DFT results

compound & space group & functional & bulk modulus [GPa] \\
\hline
sodium tin trichloride & R3c & PET-MAD-S 1.6 (machine-learned potential) & 8 \\
MgHf2 & I4/mmm & r2SCAN & 72 \\